DFT results

| formula | symmetry | theory | result |
|---|---|---|---|
| MgInBi | F4̄3m | DFT (LDA) | volume of the conventional unit cell 331.4 Å³; number of formula units Z 4 |
| TiNbCN | Pmm2 | DFT-PBEsol | volume of the conventional unit cell (4 atoms) 42.13 Å³; volume per atom 10.53 Å³ |
| Mn₂Cu | C2/m | DFT-r2SCAN | volume of the conventional unit cell 160.6 Å³; number of formula units Z 4; volume per atom 13.38 Å³ |
| CoNi₂Al₄ | C2/m | DFT-PBEsol | volume of the conventional unit cell (14 atoms) 170.7 Å³; volume per atom 12.19 Å³ |
| LiBeSb | F4̄3m | DFT-PBEsol | volume of the conventional unit cell (12 atoms) 198.4 Å³ |
| MnFe₃Al₄ | Im3̄m | DFT-PBEsol | volume of the conventional unit cell 187.8 Å³; number of atoms in the cell 16 |
| In₃Al₂P₃As₂ | R3m | DFT-PBEsol | volume of the conventional unit cell (hexagonal axes) 731.5 Å³; number of formula units Z 3 |
| EuIn2 | Imma | DFT-PBEsol | volume of the conventional unit cell 320.9 Å³; number of atoms in the cell 12 |
| CaRe₂O₈ (calcium perrhenate) | P3̄ | r2SCAN0 | volume of the conventional unit cell 541.2 Å³; number of formula units Z 3; volume per atom 16.40 Å³ |
| shandite Ni₃Pb₂S₂ | - | DFT-r2SCAN | volume of the conventional unit cell (hexagonal axes, Z = 3) 375.3 Å³ |
| trigonal selenium | - | r2SCAN+D3(BJ) | volume of the conventional unit cell (3 atoms) 81.04 Å³; volume per atom 27.01 Å³ |
| La11CeAu12Bi16 | P-4 | HSEsol | volume of the conventional unit cell 1073 Å³; number of formula units Z 1 |